Simulation summary

SnSb3 (Pmm2) | BEEF-vdW | cell volume (4 atoms) 130.2 Å³
MgSc2In (P4/mmm) | BEEF-vdW | cell volume (Z = 1) 91.04 Å³
Ba2TiSiO6 (R-3m) | r2SCAN | cell volume (hexagonal axes) 745.8 Å³ | number of atoms in the cell 60
Ba2Ca2P2O (I4/mmm) | SevenNet-0 (machine-learned potential) | cell volume (14 atoms) 363.2 Å³ | volume per atom 25.94 Å³
Ag2WSe4 (I-42m) | rVV10 | cell volume 383.7 Å³ | number of formula units Z 2
cotunnite (PbCl2) | CHGNet 0.3.0 (machine-learned potential) | cell volume (Z = 4) 332.7 Å³ | volume per atom 27.73 Å³
KSrBi (P4/nmm) | B1WC | cell volume 268.9 Å³ | number of atoms in the cell 6
KLiMgS2 (I-4m2) | LDA | cell volume (Z = 2) 205.9 Å³ | volume per atom 20.59 Å³
BaAu2Te2 (P-3m1) | r2SCAN+rVV10 | cell volume (5 atoms) 153.2 Å³ | volume per atom 30.64 Å³
BaCoMnOS2 (P21/m) | HSE06 | cell volume (12 atoms) 259.9 Å³
hcp Ru (P63/mmc) | MS2 | cell volume 26.72 Å³ | number of atoms in the cell 2
Gd5Si3 (P63/mcm) | PBEsol | cell volume 391.4 Å³ | number of formula units Z 2
CsCl-type AgBr (Pm-3m) | SCAN | cell volume (2 atoms) 44.81 Å³
TiTaSi4 (Amm2) | PET-OMAD-S (machine-learned potential) | cell volume 170.7 Å³ | number of atoms in the cell 12
PbCaTi2O6 (P4/mmm) | PET-MAD-S 1.6 (machine-learned potential) | cell volume 117.7 Å³ | number of atoms in the cell 10 | volume per atom 11.77 Å³
RbCu2TaS4 (Pbcm) | r2SCAN | cell volume (32 atoms) 784.0 Å³